RhLaGeO in P4/nmm by MACE-MPA-0 (machine-learned potential) -> conventional cell volume (Z = 2) 146.4 Å³, volume per atom 18.29 Å³
K2TlBr3 in Immm by PBEsol -> unit cell volume 422.9 Å³, number of formula units Z 2
Ga₂GeTe in I4̄2d by HSEsol -> unit cell volume (Z = 4) 414.1 Å³
Sn₂GaCuO₆ in R3 by SevenNet-0 (machine-learned potential) -> unit cell volume (hexagonal axes) 354.7 Å³, number of atoms in the cell 30
Al₃LaC₃ in P6₃/mmc by r2SCAN -> unit cell volume 188.2 Å³, number of atoms in the cell 14, volume per atom 13.44 Å³
Sn₂SeTe in P4/mmm by PBEsol -> volume of the conventional unit cell 115.4 Å³, number of formula units Z 1
NiRh2S4 in Fd-3m by MS-PBEl -> unit cell volume (56 atoms) 913.0 Å³
ZrCoSn in Pnma by r2SCAN -> unit cell volume 214.0 Å³, number of formula units Z 4, volume per atom 17.83 Å³
Ca₂As in I4/mmm by PET-MAD-S 1.6 (machine-learned potential) -> unit-cell volume 324.7 Å³, number of formula units Z 4
AuCu2Sn3 in P-3m1 by PBE -> unit cell volume 252.8 Å³, number of formula units Z 2
TlPd₃ in I4/mmm by PBE -> unit cell volume 408.5 Å³, number of atoms in the cell 24
TaInSr₂O₆ in P2₁/c by r2SCAN -> volume of the unit cell 268.4 Å³, number of atoms in the cell 20